ZnNiFe4O8 (R3m) / r2SCAN meta-GGA / net moment per formula unit 22.00 μB
tetragonal BaMn<sub>2</sub>Sb<sub>2</sub> (I4/mmm) / DFT (PBE) / net moment per formula unit 0.00 μB
TiVCN (R3m) / r2SCAN meta-GGA / net moment per formula unit 0.00 μB
tetragonal AgAu<sub>3</sub> (I4/mmm) / r2SCAN meta-GGA / net moment per formula unit 0.00 μB
monoclinic Tb<sub>4</sub>Zr<sub>2</sub>N<sub>5</sub> (C2/m) / r2SCAN meta-GGA (remark: 4f moments left out) / net moment per formula unit 0.00 μB
NaInF4 (P21/c) / r2SCAN meta-GGA / net moment per formula unit 0.00 μB
orthorhombic DyCrO<sub>3</sub> (Pnma) / r2SCAN meta-GGA (remark: 4f moments left out) / net moment per formula unit 0.00 μB
tetragonal Fe<sub>2</sub>VSb<sub>3</sub>O<sub>12</sub> (I4<sub>1</sub>md) / r2SCAN+U / net moment per formula unit 0.00 μB
orthorhombic Mn<sub>2</sub>Fe<sub>4</sub>Ni (Imm2) / DFT (PBEsol) (remark: doubtful: it relaxed to a cell whose proportions differ from the given one's by over 8%; another spin order may be lower) / net moment per formula unit 3.60 μB
rhombohedral Ti<sub>3</sub>Ta<sub>2</sub>Ag<sub>2</sub>C<sub>3</sub> (R3m) / r2SCAN meta-GGA / net moment per formula unit 0.00 μB
orthorhombic OsAsP (Pmn2<sub>1</sub>) / r2SCANh / net moment per formula unit 0.00 μB
VSi5C6 (P3m1) / vdW-DF-cx (remark: another spin order may be lower) / net moment per formula unit 0.77 μB
monoclinic YZrO<sub>2</sub>N (C2/c) / r2SCAN meta-GGA / net moment per formula unit 0.00 μB
triclinic Fe(N<sub>2</sub>H<sub>5</sub>)<sub>2</sub>(SO<sub>4</sub>)<sub>2</sub> (P-1) / r2SCAN+rVV10 / net moment per formula unit 0.00 μB
monoclinic Al<sub>5</sub>Co<sub>2</sub>MnPtNi (Pm) / DFT-LDA (remark: another spin order may be lower) / net moment per formula unit 0.99 μB
MnCo2Pb (Fm-3m) / r2SCAN meta-GGA / net moment per formula unit 5.56 μB
MgZrSb (Pnma) / r2SCAN meta-GGA (remark: the magnetic order is undecided) / net moment per formula unit 0.73 μB
trigonal Ac<sub>2</sub>O<sub>3</sub> (P-3m1) / r2SCAN meta-GGA / net moment per formula unit 0.00 μB
GeCrTe3 (R-3) / N12-SX / net moment per formula unit 3.0 μB
tetragonal Ir<sub>4</sub>Co (I4/m) / DFT-LDA (remark: other calculations of this phase find no net moment) / net moment per formula unit 0.91 μB
ULi2Cs2Te4 (C2/m, monoclinic) / r2SCAN+rVV10 / net moment per formula unit 0.00 μB
trigonal NbAuSn<sub>2</sub> (P3<sub>1</sub>21) / r2SCAN meta-GGA / net moment per formula unit 0.00 μB
GdGa23B8N32 (P1) / r2SCAN meta-GGA (remark: the magnetic order is undecided) / net moment per formula unit 7.00 μB
tetragonal LiCuI<sub>2</sub> (I-42d) / r2SCAN meta-GGA / net moment per formula unit 0.00 μB